Simulation summary

Calculations on trigonal MoPbF6 [P312, No. 149] with CHGNet 0.3.0 (machine-learned potential) yield a volume of the unit cell of 142.8 Å³ and a number of atoms in the cell of 8.
Calculations on SiMoN2Cl4 [Amm2] with rev-vdW-DF2 yield a cell volume of 402.8 Å³, a number of formula units Z of 2 and a volume per atom of 25.18 Å³.
Calculations on BaP2 [I41/amd] with PET-OMat-S (machine-learned potential) (remark: doubtful: it relaxed to a cell whose proportions differ from the given one's by over 8%) yield a cell volume V (12 atoms) of 319.9 Å³ and a volume per atom of 26.66 Å³.
With SevenNet-l3i5 (machine-learned potential), we obtain for tetragonal Cu4LuLa3O4 [I4mm, No. 107] a conventional cell volume of 473.5 Å³, a number of atoms in the cell of 24 and a volume per atom of 19.73 Å³.
With r²SCAN, we obtain for rhombohedral Sc8CSe4S3 [R-3m, No. 166] a volume of the conventional unit cell (hexagonal axes, Z = 3) of 883.7 Å³.
Calculations on triclinic Hg2Cd10SeSTe10 [P1, No. 1] with GGA-PBEsol yield a volume of the conventional unit cell of 792.8 Å³ and a number of atoms in the cell of 24.
With GGA-PBEsol, we obtain for hexagonal Ni3ScSi2 [P6/mmm, No. 191] a unit cell volume (Z = 1) of 76.93 Å³.
Calculations on ScMoGe [Pnma] with r²SCAN yield a cell volume V of 209.6 Å³, a number of formula units Z of 4 and a volume per atom of 17.47 Å³.
With r²SCAN, we obtain for tetragonal ZnTa [P4/nmm, No. 129] a unit cell volume (Z = 2) of 63.80 Å³.
Calculations on monoclinic InTeI [P2_1/c, No. 14] with rev-vdW-DF2 yield a volume of the conventional unit cell of 467.0 Å³ and a number of formula units Z of 4.
Calculations on rhombohedral ordered PbS0.5Se0.5 [R-3m, No. 166] with GGA-PBE yield a cell volume V (hexagonal axes, 12 atoms) of 348.8 Å³.
Calculations on hexagonal close-packed Tl with OFR2 yield a volume of the conventional unit cell of 57.80 Å³ and a number of atoms in the cell of 2.